Calculated properties

According to r²SCAN+U+rVV10, Br3FrNi (space group P63/mmc) has a Vzz(Br) of -18.2 ×10²¹ V/m², an electric field gradient asymmetry η at the bromine nucleus of 0.51, a magnitude of e²qQ/h at the Br site of 136 MHz and a highest ν_NQR(Br) of 70.7 MHz. According to derived from HSE06, and from the study of a defect (r²SCAN, against HSE06's band edges, with one trapped carrier's self-interaction removed), B_{Si} in silicon ditelluride (space group I-4) has a distance from the dopant's acceptor transition level to the nearer of the VBM and CBM of 0.83 eV. According to SCAN, Ga3SbTe2 (space group P-3m1) has a formation enthalpy of -0.09 eV/atom. According to r²SCAN, CaTi5Ag (space group P21/m) has a ρ_calc of 4.52 g/cm^3, an energy relative to competing phases of 106 meV/atom, a cohesive energy of the solid of 4.03 eV/atom and a DOS at EF of 0.74 per eV per atom. According to PBEsol, the (0001) surface plane of Ni3W (space group P63/mmc) (6.3 Å film) has a work function φ of 5.16 eV. At the r²SCAN level, Br6SnZr (space group R-3) (remark: without LO-TO splitting) shows a highest Γ-point phonon frequency of 198 cm-1. At the r²SCAN level, AuNbPd2 (space group Pm) shows an ε2^inter(0.5 eV) of 25, an ε2^inter(0.75 eV) of 23, an ε2^inter(1 eV) of 24, an ε2^inter(1.25 eV) of 30, an ε2^inter(1.5 eV) of 31 and an ε2^inter(2 eV) of 30. At the r²SCAN level, Mo4NbW (space group C2/m) (remark: metallic, and in good metals electrons carry most of the heat) shows a B/G ratio of 2.20, a longitudinal sound velocity of 6.09 km s⁻¹, a sound velocity vT (shear mode) of 3.24 km s⁻¹, an average sound velocity of 3.62 km s⁻¹, a Debye temperature (ΘD) of 428 K and a minimum lattice thermal conductivity κ_min of 1.1 W m-1 K-1. According to r²SCAN, AcInLi2S4 (space group I-42m) has a mean Bader effective charge QB of Li of 0.89 e, a mean Bader effective charge QB of In of 1.34 e, a mean Bader effective charge QB of Ac of 2.13 e and a mean Bader effective charge QB of S of -1.31 e. At the HSE06 level, SrAs2P (space group C2/m) shows a valence-band DOS effective mass md* from HSE06 of 0.34 m₀, a hole Fermi surface complexity factor (HSE06) of 2.1, a HSE06 hole effective mass along the lightest direction of 0.09 m₀, a largest principal hole effective mass (HSE06) of 1.61 m₀, a min[E_VB1(k) − E_VB2(k)] for the top two valence bands near the VBM (HSE06) of 1.69 eV and an assured valence-band Fermi surface complexity factor Nv*K* from HSE06 of 2.1. According to r²SCAN, La2OS2 (space group Pnma) has a vibrational Helmholtz free energy at 50 K of 37 meV/atom, a vibrational Helmholtz free energy at 100 K of 33 meV/atom, a vibrational Helmholtz free energy at 200 K of 16 meV/atom, a vibrational Helmholtz free energy at 298 K of -11 meV/atom, a vibrational Helmholtz free energy at 600 K of -136 meV/atom and a vibrational Helmholtz free energy at 1000 K of -360 meV/atom. At the r²SCAN+U level, IrMnO6Sr2 (space group I4/m) shows an elastic stiffness C11 of 248 GPa, an elastic stiffness C12 of 90.7 GPa, an elastic stiffness C13 of 117 GPa, an elastic stiffness C33 of 212 GPa, an elastic stiffness C44 of 63.4 GPa and an elastic stiffness C66 of 81.2 GPa.